With DFT (r2SCAN), we obtain for PmBi (F-43m) (NSP calculation) a crystal density of 6.32 g/cm^3. With DFT (r2SCAN), we obtain for Ti2Ru3RhSi2 (Pn-3m) a crystal density of 8.68 g/cm^3, an E_coh per atom of 6.30 eV atom⁻¹ and a N(EF) of 0.30 per eV per atom. With DFT (r2SCAN), we obtain for LaAgAs2 (Pnma) a crystal density of 7.19 g/cm^3, a signed distance to the hull of all other phases (positive above) of -28 meV/atom, an E_coh per atom of 4.09 eV atom⁻¹ and a N(EF) of 0.123 per eV per atom. Calculations on Na3MgPd2Hg4 (P4/mbm) with DFT-PBEsol yield a crystal density of 8.65 g/cm^3 and a N(EF) of 0.28 per eV per atom. With DFT-PBE, we obtain for NaMgBi (P4/nmm) a crystal density of 4.80 g/cm^3, a signed distance to the hull of all other phases (positive above) of -117 meV/atom and an E_coh per atom of 2.12 eV atom⁻¹. With DFT-PBEsol, we obtain for ordered Al0.5Ga0.5N (P-4m2) a crystal density of 4.734 g/cm^3, an average nearest-neighbour interatomic distance of 1.915 Å, a unit cell dimension a of 3.143 Å, a c-axis lattice parameter of 8.858 Å and a mean distance between the gallium site and the 4 closest atoms of 1.945 Å. Calculations on InOCl (Pmmn) with r2SCAN+rVV10 yield a crystal density of 4.75 g/cm^3, a signed distance to the hull of all other phases (positive above) of -5 meV/atom and an E_coh per atom of 3.98 eV atom⁻¹. Experiment gives it a density of 4.64 g/cm³. Calculations on trirutile LiTaWO6 with DFT-PBE yield a crystal density of 7.41 g/cm^3, a signed distance to the hull of all other phases (positive above) of 6 meV/atom and an E_coh per atom of 6.56 eV atom⁻¹. With r2SCAN+rVV10, we obtain for LiNb2Se4 (Pnnm) a crystal density of 5.98 g/cm^3, an E_coh per atom of 4.88 eV atom⁻¹ and a N(EF) of 0.46 per eV per atom. With DFT (r2SCAN), we obtain for TlFeBr2F (I4/mmm) a crystal density of 4.12 g/cm^3, a signed distance to the hull of all other phases (positive above) of 86 meV/atom and an E_coh per atom of 3.30 eV atom⁻¹. With r2SCAN+rVV10, we obtain for Bi2CdO6 (P-31m) a crystal density of 7.94 g/cm^3 and an E_coh per atom of 3.51 eV atom⁻¹. Calculations on NaPbOCl (P4/nmm) with r2SCAN+rVV10 yield a crystal density of 4.53 g/cm^3, a signed distance to the hull of all other phases (positive above) of 84 meV/atom and an E_coh per atom of 3.72 eV atom⁻¹. With DFT (r2SCAN), we obtain for SnSbTe (P-3m1) a crystal density of 6.10 g/cm^3, an E_coh per atom of 2.85 eV atom⁻¹ and a N(EF) of 0.105 per eV per atom. Calculations on ScTiNbB6 (P-6m2) with DFT (r2SCAN) yield a crystal density of 5.05 g/cm^3, an E_coh per atom of 6.80 eV atom⁻¹ and a N(EF) of 0.11 per eV per atom. Calculations on BaMg5Pb3 (Cmcm) with DFT (r2SCAN) yield a crystal density of 5.69 g/cm^3, a signed distance to the hull of all other phases (positive above) of 17 meV/atom, an E_coh per atom of 2.44 eV atom⁻¹ and a N(EF) of 0.10 per eV per atom. With DFT (r2SCAN), we obtain for ScCo3B2 (P6/mmm) (NSP calculation) a crystal density of 6.72 g/cm^3, an E_coh per atom of 5.55 eV atom⁻¹ and a N(EF) of 0.51 per eV per atom.